Computed values

| Crystal | Symmetry | Functional | Result |
|---|---|---|---|
| Au1 F3 Lu2 O2 | C2/m | HSE | unit cell volume (16 atoms) 235.0 Å³ |
| YGaAlN3 | Cc | r2SCAN+D3(BJ)-ATM | unit cell volume (Z = 4) 305.0 Å³ |
| Al1 Hg1 In1 S4 | I-4 | r²SCAN | unit cell volume 339.1 Å³; number of atoms in the cell 14 |
| silver gallium sulfide (AgGaS2) | P63/mmc | r²SCAN | unit cell volume (Z = 2) 143.1 Å³ |
| S5 Se1 Sn1 Zr2 | P3m1 | rVV10 | unit cell volume (9 atoms) 213.4 Å³ |
| GaSb3SeTe5 | Pm | LDA | unit cell volume (10 atoms) 292.6 Å³ |
| arsenic monosulfide (AsS) | P63mc | r2SCAN+D3(BJ) | unit cell volume 97.33 Å³; number of atoms in the cell 4 |
| orthorhombic magnesium silicon nitride | - | PET-MAD-S 1.6 (machine-learned potential) | unit cell volume 169.8 Å³; number of formula units Z 4; volume per atom 10.61 Å³ |